Simulation summary

At the Slack's formula on r²SCAN's elastic constants level, Be4Pd2Se5S (P-4m2, #115) shows a lattice thermal conductivity estimated with the Slack equation at 300 K of 2.0 W m⁻¹ K⁻¹.
According to Slack's formula on r²SCAN+U's elastic constants, BaMn2O(AsO4)2 (C2, #5) has a lattice thermal conductivity estimated with the Slack equation at 300 K of 2.1 W m⁻¹ K⁻¹.